Simulation summary

Task: estimate the r2SCAN+U result for HfSiO4 (I41/amd).
Answer: total moment μ_tot 0.00 μB per formula unit

Q: What does r2SCAN give for ThNb₂N₄ (No. 63)?
A: The magnetic moment per formula unit is 0.00 μB.

Task: estimate the r2SCAN+rVV10 result for lithium aluminum disulfide (No. 122).
Answer: total spin moment per formula unit 0.00 μB

Q: What does r2SCAN give for La3Y13 (Amm2)?
A: The total magnetic moment per formula unit is 0.00 μB.

Task: estimate the r2SCAN result for CaEu4Br4F6 (I4/mmm) (remark: the magnetic order is undecided).
Answer: net magnetic moment 28.00 μB/formula unit

Q: What does r2SCAN give for BaCaMn₂As₄ (No. 31)?
A: The magnetic moment is 0.00 μB per formula unit.

Task: estimate the SCAN+rVV10 result for Nb2CrFeRu2 (C2/m) (remark: doubtful; another spin order may be lower).
Answer: magnetic moment per formula unit 1.44 μB

Task: estimate the revPBE result for FePt2Ni (R3m) (remark: another spin order may be lower).
Answer: total spin moment per formula unit 4.02 μB

Task: estimate the r2SCAN result for Y₃RuGe₃ (No. 12).
Answer: net moment 0.00 μB/formula unit

Task: estimate the r2SCAN result for CdZrN₂ (No. 156).
Answer: total magnetic moment per formula unit 0.00 μB

Q: What does r2SCANh give for BC₈N (No. 44)?
A: The total magnetic moment is 0.00 μB/formula unit.

Task: estimate the r2SCAN+rVV10 result for CsErZnTe3 (Cmcm) (remark: 4f moments left out).
Answer: total spin moment 0.00 μB/formula unit